Calculated properties

Task: estimate the r²SCAN+rVV10 result for trigonal Pt2Hf3SSe9 [P3m1].
Answer: lowest Γ-point phonon frequency excluding acoustic modes (imaginary reported as negative) 12.66 cm^-1

Task: estimate the r2SCAN result for monoclinic PuPbLiO5 [C2/c].
Answer: hole effective mass m_h* at 7° to the [10−1] axis 1.6 m₀, hole effective mass along the b axis 4.7 m₀ and m_h* along [101] 8.1 m₀

Q: What does r²SCAN+rVV10 give for triclinic C10H10CuN2O4 [P-1]?
A: The average spin moment per Cu atom including induced moments is 1 μ_B.

Q: What does PBEsol give for the (001) surface of MgZnTe2 [Pnma] (11.5 Å film)?
A: The surface energy γ is 0.32 J m-2.

Q: What does PBEsol+DMFT give for a neutral V_Mo center in orthorhombic MoSi3C4 [Pmm2] (32-atom supercell)?
A: The highest long-lived on-site d-electron moment in the paramagnetic (PM) phase is 0.326 μ_B and the maximum instantaneous local moment of a d shell is 1.775 μ_B.

Q: What does r²SCAN+SOC give for Li3Ca2TaO6 [C2/m]?
A: The valence-band spin splitting is 0.00 meV, the linear spin-splitting coefficient for holes is 0.00 eV Å, the spin splitting of the conduction band is 0.00 meV and the SOC-induced spin-splitting parameter α (conduction band) is 0.00 eV Å.

Q: What does r2SCAN give for tetragonal HfGdLiO4 [P4122]?
A: The formation enthalpy is -3.29 eV per atom.

Q: What does r²SCANh give for Ba3Sm4O9 [R3]?
A: The crystal density is 6.63 g/cc.

Q: What does r2SCAN give for orthorhombic IrRh2Mo [Cmcm]?
A: The plasma frequency is 5.12 eV, the root-mean-square Fermi velocity is 4.43 ×10⁵ m/s, the product of electrical resistivity ρ and carrier mean free path λ is 9.01 ×10⁻¹⁶ Ω m², the plasma frequency along the direction where it is lowest is 4.75 eV, the Drude plasma energy (maximum over directions) is 5.34 eV and the ρ × λ (best axis) is 7.89 ×10⁻¹⁶ Ω m².

Task: estimate the GFN1-xTB (tight binding) result for trigonal Ga2In2AsP3 [P3m1].
Answer: lowest Γ-point phonon frequency excluding acoustic modes (imaginary reported as negative) 35.26 cm^-1

Task: estimate the B3LYP result for Cu8Zn16Al8TeS31 [Cm].
Answer: formation enthalpy -1.04 eV per atom

Task: estimate the r2SCAN result for hexagonal MnZrSi [P-62m].
Answer: maximum local magnetic moment 3.25 μ_B, saturation magnetic polarisation J_s 0.64 T, modulus of the electron spin polarization P(E_F) 46 % and FM stabilisation energy against the most favourable competing order 89 meV per magnetic atom

Task: estimate the r2SCAN result for orthorhombic ReAcRb2N4 [Pmn21].
Answer: calculated band gap 2.36 eV

Q: What does r²SCAN+U give for the (001) face of triclinic SnNiF4 [P-1]?
A: The VBM depth below vacuum is 6.08 eV.

Q: What does r2SCAN give for a Co_Mn center (site 4 of 4) in trigonal Mn8Ta3Hf [P3m1] (4.17% Co-doped) (remark: doubtful: the cells may be in different spin or electronic states, so their differences needn't come from the stated change)?
A: The density of states within about 0.4 eV of the Fermi energy is 0.843 states/eV per atom, the spin polarization around the Fermi energy is 5.41 % and the net spin magnetization integrated over the cell is 28.99 μ_B.

Q: What does r2SCAN give for orthorhombic RhZr [Cmcm]?
A: The ε_2^inter(0.5 eV) is 40, the ε_2^inter(0.75 eV) is 41, the ε_2^inter(1 eV) is 37, the ε_2^inter(1.25 eV) is 31, the ε_2^inter(1.5 eV) is 28 and the ε_2^inter(2 eV) is 20.